{"formula": "LuBO3", "sg": "C2/c, monoclinic", "xc": "r2SCAN", "unit cell volume (60 atoms) [Å³]": 688.8, "volume per atom [Å³]": 11.48}
{"formula": "Pd6Si2Ge", "sg": "P-6, hexagonal", "xc": "PBEsol", "cell volume [Å³]": 127.5, "number of formula units Z": 1}
{"formula": "HfCu", "sg": "P4/nmm", "xc": "HISS", "volume of the unit cell [Å³]": 68.17, "number of formula units Z": 2}
{"formula": "VRhTe4", "sg": "Cm, monoclinic", "xc": "r²SCAN+rVV10", "unit cell volume [Å³]": 301.7, "number of atoms in the cell": 12}
{"formula": "ZrCo3Si2", "sg": "C2/m", "xc": "r²SCAN+rVV10", "unit cell volume (36 atoms) [Å³]": 457.9}
{"formula": "Y3LuB4", "sg": "Cm", "xc": "HSE06", "cell volume V (Z = 2) [Å³]": 288.3}
{"formula": "rock-salt ZrN", "xc": "r2SCAN", "unit cell volume (8 atoms) [Å³]": 96.17}
{"formula": "Ag3CuSr2Te4", "sg": "C222, orthorhombic", "xc": "r2SCAN", "unit cell volume (20 atoms) [Å³]": 541.6}
{"formula": "GeP", "sg": "R-3m, rhombohedral", "xc": "LDA", "unit cell volume (hexagonal axes, Z = 6) [Å³]": 248.6, "volume per atom [Å³]": 20.72}
{"formula": "Co5U", "sg": "R-3m, rhombohedral", "xc": "r2SCAN", "conventional cell volume (hexagonal axes, 54 atoms) [Å³]": 709.0}
{"formula": "CrTi2Sr4O10", "sg": "I4/mmm, tetragonal", "xc": "PBE+U", "unit cell volume (34 atoms) [Å³]": 435.5, "volume per atom [Å³]": 12.81}
{"formula": "YScIn2N4", "sg": "P4/mmm", "xc": "r2SCAN", "volume of the unit cell [Å³]": 103.3, "number of atoms in the cell": 8, "volume per atom [Å³]": 12.92}
{"formula": "RuCoSi4", "sg": "I4_1/amd, tetragonal", "xc": "PBEsol", "unit-cell volume (24 atoms) [Å³]": 326.9}
{"formula": "Sc3BiSb2", "sg": "P63/mmc", "xc": "r2SCAN", "unit cell volume [Å³]": 313.7, "number of formula units Z": 2}
{"formula": "InZn2Sr", "sg": "F-43m, cubic", "xc": "LDA", "unit cell volume [Å³]": 336.4, "number of formula units Z": 4}
{"formula": "AlB2-type GdB2", "xc": "r2SCAN", "unit cell volume [Å³]": 37.32, "number of atoms in the cell": 3, "volume per atom [Å³]": 12.44}
{"formula": "Sn2ScLiO6", "sg": "R3, rhombohedral", "xc": "PET-OMat-S (machine-learned potential)", "cell volume V (hexagonal axes) [Å³]": 357.1, "number of formula units Z": 3}
{"formula": "BaCaTi2O6", "sg": "Pmc21", "xc": "r2SCAN", "cell volume V [Å³]": 244.6, "number of formula units Z": 2}
{"formula": "Mn4Rh4CoIr3Si4", "sg": "P-43m", "xc": "PBEsol", "cell volume V [Å³]": 204.7, "number of atoms in the cell": 16}
{"formula": "SrPd2Ga", "sg": "Pmmn", "xc": "r2SCAN", "cell volume [Å³]": 175.5, "number of formula units Z": 2}
{"formula": "Sr4As2O", "sg": "I4/mmm, tetragonal", "xc": "PBE", "unit cell volume [Å³]": 390.3, "number of formula units Z": 2}
{"formula": "InPtRhMn", "sg": "I-4m2, tetragonal", "xc": "r2SCAN", "unit cell volume [Å³]": 125.4, "number of atoms in the cell": 8, "volume per atom [Å³]": 15.68}
{"formula": "Cu4PtCo", "sg": "P-3m1, trigonal", "xc": "PBEsol", "cell volume (Z = 1) [Å³]": 72.25}
{"formula": "MoW2Ta3", "sg": "Cmm2, orthorhombic", "xc": "TM", "unit cell volume [Å³]": 200.6, "number of formula units Z": 2}